Calculated properties

Calculations on ScLa (space group P4/mmm) with PET-OMat-S (machine-learned potential) yield a volume of the conventional unit cell of 61.23 Å³ and a number of formula units Z of 1.

With HSE06 hybrid DFT, we obtain for cubic TiS2 (space group Fd-3m) a volume of the conventional unit cell (Z = 16) of 937.3 Å³ and a volume per atom of 19.53 Å³.

With r2SCAN meta-GGA, we obtain for Sn6Se5 (space group C2/m) a volume of the conventional unit cell of 604.9 Å³ and a number of atoms in the cell of 22.

Calculations on Cu3AsTe2Se2 (space group C2) with HSE06 hybrid DFT yield a volume of the conventional unit cell of 385.0 Å³ and a number of atoms in the cell of 16.

Calculations on Mo2W3 (space group C2/m) with EAM (force field) yield a volume of the conventional unit cell of 158.7 Å³ and a number of atoms in the cell of 10.

Calculations on ZrGeO4 (space group Cmmm) with SevenNet-l3i5+D3(BJ) (machine-learned potential) yield a volume of the conventional unit cell (Z = 2) of 136.4 Å³.

With DFT-LDA, we obtain for KCsAsH (space group P3m1) (remark: doubtful: it relaxed to a cell whose proportions differ from the given one's by over 8%) a volume of the conventional unit cell of 115.0 Å³ and a number of formula units Z of 1.

Calculations on BaSrPt (space group P3m1) with r2SCAN meta-GGA yield a volume of the conventional unit cell (Z = 1) of 127.5 Å³.